Simulation summary

Task: estimate the GFN1-xTB (tight binding) result for SnSiGe2 in Pm.
Answer: unit cell volume 100.9 Å³, number of atoms in the cell 4 and volume per atom 25.23 Å³

Q: What does rMS-RPBEl give for MgAs2O6 in No. 12?
A: The unit-cell volume (Z = 2) is 240.6 Å³ and the volume per atom is 13.37 Å³.

Task: estimate the r²SCAN+U result for CoCr2O7 in No. 63.
Answer: cell volume 653.2 Å³ and number of atoms in the cell 40

Task: estimate the SCAN result for inverse perovskite LiBaH3.
Answer: volume of the unit cell 64.15 Å³, number of formula units Z 1 and volume per atom 12.83 Å³

Task: estimate the SCAN result for SnO2 in Cc.
Answer: unit cell volume (Z = 8) 524.7 Å³

Task: estimate the r2SCAN result for CuAl2PSe2 in No. 119.
Answer: unit-cell volume 254.8 Å³ and number of atoms in the cell 12

Q: What does PBEsol give for CoIn2SnBi in No. 156?
A: The unit cell volume (Z = 1) is 119.9 Å³.

Q: What does r²SCAN+SOC give for TaSi3CGe3 in No. 160?
A: The unit cell volume (hexagonal axes, Z = 3) is 452.4 Å³.

Task: estimate the CHGNet 0.3.0 (machine-learned potential) result for LaScAl2O6 in No. 123.
Answer: cell volume 103.5 Å³, number of formula units Z 1 and volume per atom 10.35 Å³

Task: estimate the PBEsol result for ZnScAlO4 in R3m.
Answer: cell volume V (hexagonal axes) 238.1 Å³ and number of formula units Z 3

Task: estimate the AM05 result for Ta2Nb4Mo3W3 in No. 139.
Answer: cell volume 392.5 Å³ and number of formula units Z 2

Q: What does SCAN give for zircon-type ZrSiO4?
A: The volume of the conventional unit cell (24 atoms) is 261.9 Å³.

Q: What does MACE-MPA-0 (machine-learned potential) give for SnZrGe2O7 in C2?
A: The cell volume (Z = 2) is 313.0 Å³ and the volume per atom is 14.23 Å³.

Q: What does r2SCAN give for CdPb2SnTe3S in No. 6?
A: The conventional cell volume is 248.3 Å³, the number of atoms in the cell is 8 and the volume per atom is 31.04 Å³.

Task: estimate the r²SCAN+rVV10 result for half-Heusler YAuSn.
Answer: conventional cell volume (Z = 4) 296.6 Å³

Q: What does RPBE give for NiCu in No. 51?
A: The cell volume (4 atoms) is 47.08 Å³.

Q: What does r2SCAN give for Au9CuAg2 in No. 65?
A: The volume of the conventional unit cell is 408.4 Å³ and the number of atoms in the cell is 24.

Task: estimate the r2SCAN result for Sr4Hg3Tl in No. 139.
Answer: volume of the unit cell (16 atoms) 508.0 Å³

Q: What does revPBE give for ZrSiS in P4/nmm?
A: The conventional cell volume is 104.3 Å³ and the number of formula units Z is 2.

Task: estimate the SevenNet-l3i5 (machine-learned potential) result for Mn6Bi3Se2S in No. 12 (remark: not the ground state).
Answer: cell volume V (24 atoms) 488.1 Å³

Q: What does r2SCAN give for RuRhIn2 in No. 225?
A: The unit cell volume is 262.1 Å³ and the number of atoms in the cell is 16.

Task: estimate the PBE result for MgS in No. 186.
Answer: unit-cell volume (Z = 8) 377.8 Å³

Q: What does PBEsol give for ordered BaSn0.75Ge2.25 in No. 8?
A: The cell volume is 806.1 Å³, the number of atoms in the cell is 32 and the volume per atom is 25.19 Å³.

Q: What does HSE06 give for La3TaO7 in C2221?
A: The unit-cell volume is 670.2 Å³, the number of atoms in the cell is 44 and the volume per atom is 15.23 Å³.